Calculated properties

Compound; Symmetry; System; Functional; Remark; Result; experimental value
sodium copper thorium telluride NaCuThTe₃; Cmcm; -; r²SCAN+rVV10; -; formation energy from the elements -1.05 eV per atom; -
Sr₃ScB₃O₉; R3̄; at 300 kelvin; r2SCAN meta-GGA; -; "frequency below which phonons contribute 50% of κ_L in 100 nm grains 61 cm^-1; frequency below which phonons contribute 90% of κ_L in 100 nm grains 262 cm^-1"; -
C in place of N at the interface of TiN(111) on GaN(10-10); -; 3.03×10¹⁴ per cm²; HSE06 hybrid DFT; "a lone dopant may differ; an idealized interface; the same calculation in r2SCAN failed its lab check on Si and Ge"; "electron injection barrier at the contact 1.15 eV; hole barrier height 2.05 eV"; -
intermetallic RhPd₁₄Ag; Amm2; -; r2SCAN meta-GGA; -; "first-neighbor distance r(Pd–Pd) 2.74 Å; d_NN(Rh–Pd) 2.75 Å; d_NN(Pd–Ag) 2.76 Å"; -
TiRuO4; Cmmm; -; r2SCAN meta-GGA; -; "maximum magnetic moment on an individual atom 1.05 Bohr magnetons; saturation magnetization 0.00 T; absolute DOS spin polarization at E_F 0.00 %; energy of the lowest non-ferromagnetic order relative to the ferromagnetic state -84 meV per magnetic atom"; -
HfRbCs₂OF₅; I4mm; -; r2SCAN meta-GGA; -; "E above hull 16 meV/atom; E_coh 4.94 eV per atom; crystallographic density D_x 5.02 g cm⁻³; E_form (SOC) -3.371 eV per atom"; -
AlAg₂SbS₄; P1; -; r2SCAN meta-GGA; -; "highest electromechanical coupling k² in the thickness-shear mode 21.3 %; maximum clamped-film piezoelectric constant e_31,f 0.84 C/m²; maximum thin-film energy harvesting figure of merit 4.2 GPa"; -
PbIn2Te2Se2; Cccm; -; r²SCAN+rVV10; -; atomic volume 31.5 Å3/atom; -
PuSF; P4/nmm; -; r2SCAN meta-GGA; -; "mean atoms-in-molecules (AIM) basin volume for Pu 18.1 Å^3; mean atoms-in-molecules (AIM) basin volume for S 23.5 Å^3; mean atoms-in-molecules (AIM) basin volume for F 11.3 Å^3"; -
Mn3PtS8; R-3m; at 300 K; r²SCAN+rVV10; -; "median mean free path of heat-carrying phonons 140 nm; v_median of heat-carrying phonons 2.8 km/s; median lifetime of the phonons responsible for heat conduction 38 ps"; -
C₁₂H₁₃ClN₂OS; P1̄; -; r²SCAN+rVV10 shifted to the HSE06 gap; -; "optical absorption edge at 1 μm⁻¹ (direct transitions only) 4.22 eV; calculated E_onset − E_g 0.01 eV; optical absorption edge at 10 μm⁻¹ (direct transitions only) 4.32 eV; α at 589 nm (direct transitions only) 0.00 per μm; theoretical maximum power conversion efficiency of a 0.5 μm thick solar cell from direct absorption 0.0 %"; -
Fm-3m TiC(100) on I41md TaAs(001); -; -; r²SCAN+rVV10; -; "shortest interatomic distance across the interface 2.12 Å; work function of TiC minus that of TaAs 0.195 eV"; -
SmCuZnAs2; P3m1; -; r²SCAN+U; -; bulk modulus K 84 GPa; -
intermetallic Fr₃RbNa₂Bi₂; P3m1; -; r²SCAN+rVV10; -; formation energy from the elements -0.48 eV per atom; -
zinc-blende GaP; F-43m; -; r2SCAN meta-GGA; -; "highest linear electro-optical (Pockels) coefficient 1.61 pm/V; maximum electro-optic figure of merit n³r 46.2 pm/V; maximum electro-optic figure of merit n³r/ε (ε along the field) 4.06 pm/V; RI 3.06"; refractive index 3.45 (300 K)
AlZr₄C₂Sb; P6̄m2; -; mBEEF; -; atomic volume 17.4 Å3/atom; -